First-principles data

crystal & symmetry & method & result \\
\hline
Sr2La4Mg2RuO12 & I4/mmm, no. 139 & DFT (r2SCAN) & electron occupation of the 5d subshell per lanthanum atom 1.2; centre of gravity of the occupied La 5d states with respect to the Fermi energy -3.08 eV; electron occupation of the 4f subshell per lanthanum atom 0.2; centre of gravity of the occupied La 4f states with respect to the Fermi energy -2.30 eV; electron occupation of the 4d subshell per ruthenium atom 5.9; centre of gravity of the occupied Ru 4d states with respect to the Fermi energy -3.96 eV \\
Sc3O2S2 & C2/m, no. 12 & DFT (r2SCAN) & electron occupation of the 3d subshell per scandium atom 1.4; centre of gravity of the occupied Sc 3d states with respect to the Fermi energy -4.92 eV; electron occupation of the 2p subshell per oxygen atom 5.0; centre of gravity of the occupied O 2p states with respect to the Fermi energy -6.19 eV; electron occupation of the 3p subshell per sulfur atom 4.8; centre of gravity of the occupied S 3p states with respect to the Fermi energy -4.97 eV \\
YAcFe2O6 & Cm, no. 8 & r2SCAN+U & electron occupation of the 5f subshell per actinium atom 0.5; band center ε_5f − E_VBM of occupied Ac states -2.78 eV; electron occupation of the 2p subshell per oxygen atom 5.0; band center ε_2p − E_VBM of occupied O states -2.59 eV \\
YAu4ZnAl2 & R-3m & DFT (r2SCAN) & electron occupation of the 3p subshell per aluminum atom 2.6; centre of gravity of the occupied Al 3p states with respect to the Fermi energy -3.95 eV \\
CaLa2N & R3m, no. 160 & r2SCAN+rVV10 & electron occupation of the 5d subshell per lanthanum atom 1.9; centre of gravity of the occupied La 5d states with respect to the Fermi energy -1.80 eV; electron occupation of the 4f subshell per lanthanum atom 0.2; centre of gravity of the occupied La 4f states with respect to the Fermi energy -1.94 eV; electron occupation of the 2p subshell per nitrogen atom 3.9; centre of gravity of the occupied N 2p states with respect to the Fermi energy -3.26 eV \\
Ca2Pd8As & Amm2, no. 38 & DFT (r2SCAN) & electron occupation of the 4d subshell per palladium atom 9.4; centre of gravity of the occupied Pd 4d states with respect to the Fermi energy -2.67 eV; electron occupation of the 4s subshell per arsenic atom 1.6; centre of gravity of the occupied As 4s states with respect to the Fermi energy -12.14 eV; electron occupation of the 4p subshell per arsenic atom 3.6; centre of gravity of the occupied As 4p states with respect to the Fermi energy -4.39 eV \\
Tc3Te4Cl & P-1 & r2SCAN+rVV10 & electron occupation of the 3p subshell per chlorine atom 5.5; band center ε_3p − E_VBM of occupied Cl states -3.20 eV \\
Sc6In5Al & Cmmm, no. 65 & DFT (r2SCAN) & electron occupation of the 3p subshell per aluminum atom 2.4; centre of gravity of the occupied Al 3p states with respect to the Fermi energy -2.47 eV \\
EuSnF7 & P21, no. 4 & DFT (r2SCAN) & electron occupation of the 5p subshell per tin atom 0.6; band center ε_5p − E_VBM of occupied Sn states -4.35 eV; electron occupation of the 2p subshell per fluorine atom 5.6; band center ε_2p − E_VBM of occupied F states -2.57 eV \\
Ag2UW2O10 & Pnma, no. 62 & DFT (r2SCAN) & electron occupation of the 4d subshell per silver atom 9.9; band center ε_4d − E_VBM of occupied Ag states -1.51 eV; electron occupation of the 6d subshell per uranium atom 1.6; band center ε_6d − E_VBM of occupied U states -4.40 eV; electron occupation of the 5f subshell per uranium atom 2.6; band center ε_5f − E_VBM of occupied U states -2.72 eV \\
Ca2YRh4Sb3 & P-4m2, no. 115 & DFT (r2SCAN) & electron occupation of the 5p subshell per antimony atom 3.6; centre of gravity of the occupied Sb 5p states with respect to the Fermi energy -3.76 eV \\
BeV2O6 & C2/c, no. 15 & DFT (r2SCAN) & electron occupation of the 3d subshell per vanadium atom 2.9; band center ε_3d − E_VBM of occupied V states -3.26 eV; electron occupation of the 2p subshell per oxygen atom 4.8; band center ε_2p − E_VBM of occupied O states -2.25 eV \\
YMo2Fe10 & Immm, no. 71 & DFT (r2SCAN) & electron occupation of the 4d subshell per yttrium atom 2.3; centre of gravity of the occupied Y 4d states with respect to the Fermi energy -2.46 eV; electron occupation of the 4d subshell per molybdenum atom 5.4; centre of gravity of the occupied Mo 4d states with respect to the Fermi energy -2.73 eV; electron occupation of the 3d subshell per iron atom 6.7; centre of gravity of the occupied Fe 3d states with respect to the Fermi energy -2.60 eV \\
Sc2Zr2Zn & I4/mmm, no. 139 & DFT (r2SCAN) & electron occupation of the 3d subshell per scandium atom 2.0; centre of gravity of the occupied Sc 3d states with respect to the Fermi energy -1.15 eV; electron occupation of the 4d subshell per zirconium atom 3.2; centre of gravity of the occupied Zr 4d states with respect to the Fermi energy -1.24 eV; electron occupation of the 3d subshell per zinc atom 9.9; centre of gravity of the occupied Zn 3d states with respect to the Fermi energy -7.22 eV \\
Ti3PtAl2N & Fd-3m & DFT (r2SCAN) & electron occupation of the 3d subshell per titanium atom 2.8; centre of gravity of the occupied Ti 3d states with respect to the Fermi energy -2.01 eV; electron occupation of the 5d subshell per platinum atom 9.0; centre of gravity of the occupied Pt 5d states with respect to the Fermi energy -4.61 eV; electron occupation of the 3p subshell per aluminum atom 2.5; centre of gravity of the occupied Al 3p states with respect to the Fermi energy -3.41 eV \\
Sr2MgGa & P4/mmm, no. 123 & DFT (r2SCAN) & electron occupation of the 4s subshell per gallium atom 1.7; centre of gravity of the occupied Ga 4s states with respect to the Fermi energy -5.65 eV; electron occupation of the 4p subshell per gallium atom 2.9; centre of gravity of the occupied Ga 4p states with respect to the Fermi energy -1.06 eV \\
Y3Cu2 & Cmmm, no. 65 & DFT (r2SCAN) & electron occupation of the 4d subshell per yttrium atom 2.1; centre of gravity of the occupied Y 4d states with respect to the Fermi energy -1.52 eV; electron occupation of the 3d subshell per copper atom 9.7; centre of gravity of the occupied Cu 3d states with respect to the Fermi energy -3.45 eV \\
Ti6MnSb2 & P-62m, no. 189 & DFT (r2SCAN) & electron occupation of the 3d subshell per titanium atom 3.0; centre of gravity of the occupied Ti 3d states with respect to the Fermi energy -1.50 eV; electron occupation of the 3d subshell per manganese atom 5.8; centre of gravity of the occupied Mn 3d states with respect to the Fermi energy -2.35 eV; electron occupation of the 5s subshell per antimony atom 1.5; centre of gravity of the occupied Sb 5s states with respect to the Fermi energy -10.48 eV \\
C11H13N5O4 & P21, no. 4 & r2SCAN+rVV10 & electron occupation of the 2p subshell per nitrogen atom 3.6; band center ε_2p − E_VBM of occupied N states -4.50 eV \\
NiTi4(PO4)6 & R-3, no. 148 & r2SCAN+U & electron occupation of the 3d subshell per nickel atom 8.2; band center ε_3d − E_VBM of occupied Ni states -2.99 eV; electron occupation of the 3d subshell per titanium atom 1.9; band center ε_3d − E_VBM of occupied Ti states -4.02 eV; electron occupation of the 3p subshell per phosphorus atom 1.0; band center ε_3p − E_VBM of occupied P states -5.31 eV \\
Ta2Ni9Al & P4/mmm & DFT (r2SCAN) & electron occupation of the 5d subshell per tantalum atom 4.1; centre of gravity of the occupied Ta 5d states with respect to the Fermi energy -4.23 eV; electron occupation of the 3d subshell per nickel atom 8.8; centre of gravity of the occupied Ni 3d states with respect to the Fermi energy -2.80 eV; electron occupation of the 3p subshell per aluminum atom 2.6; centre of gravity of the occupied Al 3p states with respect to the Fermi energy -4.56 eV \\
Nb13Rh3 & Amm2 & DFT (r2SCAN) & electron occupation of the 4d subshell per niobium atom 4.2; centre of gravity of the occupied Nb 4d states with respect to the Fermi energy -2.09 eV; electron occupation of the 4d subshell per rhodium atom 8.2; centre of gravity of the occupied Rh 4d states with respect to the Fermi energy -3.17 eV \\
Y2Rh9B6 & P6/mmm, no. 191 & DFT (r2SCAN) & electron occupation of the 4d subshell per yttrium atom 1.7; centre of gravity of the occupied Y 4d states with respect to the Fermi energy -3.02 eV; electron occupation of the 4d subshell per rhodium atom 8.2; centre of gravity of the occupied Rh 4d states with respect to the Fermi energy -3.37 eV; electron occupation of the 2p subshell per boron atom 2.4; centre of gravity of the occupied B 2p states with respect to the Fermi energy -4.60 eV \\
La3Pt4Ga2 & C2/m, no. 12 & DFT (r2SCAN) & electron occupation of the 4s subshell per gallium atom 1.2; centre of gravity of the occupied Ga 4s states with respect to the Fermi energy -6.93 eV; electron occupation of the 4p subshell per gallium atom 2.2; centre of gravity of the occupied Ga 4p states with respect to the Fermi energy -3.08 eV \\
MgNiZn11 & C2/m & DFT (r2SCAN) & electron occupation of the 3d subshell per nickel atom 9.1; centre of gravity of the occupied Ni 3d states with respect to the Fermi energy -2.06 eV; electron occupation of the 3d subshell per zinc atom 10; centre of gravity of the occupied Zn 3d states with respect to the Fermi energy -7.97 eV \\
Li7IrO6 & R3 & DFT (r2SCAN) & electron occupation of the 5d subshell per iridium atom 6.4; band center ε_5d − E_VBM of occupied Ir states -4.61 eV; electron occupation of the 2p subshell per oxygen atom 5.2; band center ε_2p − E_VBM of occupied O states -3.41 eV \\
Tl2Cd2TeO6 & C2/m, no. 12 & DFT (r2SCAN) & electron occupation of the 5s subshell per tellurium atom 0.7; band center ε_5s − E_VBM of occupied Te states -9.55 eV; electron occupation of the 5p subshell per tellurium atom 1.3; band center ε_5p − E_VBM of occupied Te states -5.19 eV; electron occupation of the 2p subshell per oxygen atom 5.1; band center ε_2p − E_VBM of occupied O states -2.62 eV \\
YMg16Al12 & I-43m, no. 217 & DFT (r2SCAN) & electron occupation of the 4d subshell per yttrium atom 2.5; centre of gravity of the occupied Y 4d states with respect to the Fermi energy -2.48 eV; electron occupation of the 3p subshell per aluminum atom 3.0; centre of gravity of the occupied Al 3p states with respect to the Fermi energy -3.22 eV \\
Y8SbAs3Te4 & R-3m & r2SCAN+rVV10 & electron occupation of the 4d subshell per yttrium atom 2.1; electron occupation of the 5s subshell per antimony atom 1.5; centre of gravity of the occupied Sb 5s states with respect to the Fermi energy -10.06 eV; electron occupation of the 5p subshell per antimony atom 3.9; centre of gravity of the occupied Sb 5p states with respect to the Fermi energy -3.07 eV; electron occupation of the 4s subshell per arsenic atom 1.5 \\
BaGa2Sn2 & I4/mmm, no. 139 & DFT (r2SCAN) & electron occupation of the 5s subshell per tin atom 1.3; centre of gravity of the occupied Sn 5s states with respect to the Fermi energy -7.90 eV; electron occupation of the 5p subshell per tin atom 2.8; centre of gravity of the occupied Sn 5p states with respect to the Fermi energy -3.37 eV \\
GdCoSi & P4/nmm, no. 129 & DFT (r2SCAN) & electron occupation of the 3p subshell per silicon atom 3.0; centre of gravity of the occupied Si 3p states with respect to the Fermi energy -3.23 eV \\
C14H9F5N2O2 & P21, no. 4 & r2SCAN+rVV10 & electron occupation of the 2p subshell per carbon atom 2.5; band center ε_2p − E_VBM of occupied C states -4.87 eV; electron occupation of the 1s subshell per hydrogen atom 0.6; band center ε_1s − E_VBM of occupied H states -5.91 eV; electron occupation of the 2p subshell per oxygen atom 4.7; band center ε_2p − E_VBM of occupied O states -2.40 eV \\